Crystal, Space group, Method, Unit cell volume (Z = 1) [Å³]
trigonal PtNi2, No. 164, EAM (force field), 36.12